Computed values

Q: What does DFT (PBE) give for the Pt-Pb compound PtPb4 (space group P4/nbm)?
A: The volume of the conventional unit cell (Z = 2) is 284.8 Å³ and the volume per atom is 28.48 Å³.

Q: What does HSE06 hybrid DFT give for the Au-Cu-Ag-In compound Au2CuAgIn8 (space group I4/mmm)?
A: The volume of the conventional unit cell (24 atoms) is 557.7 Å³ and the volume per atom is 23.24 Å³.

Q: What does r2SCAN+rVV10 give for strontium platinum silicide (SrPtSi) (space group P213)?
A: The volume of the conventional unit cell (12 atoms) is 273.0 Å³ and the volume per atom is 22.75 Å³.

Q: What does PET-OMat-S (machine-learned potential) give for copper tantalum niobium antimonide (CuTaNbSb3) (space group I212121)?
A: The volume of the conventional unit cell is 482.2 Å³ and the number of atoms in the cell is 24.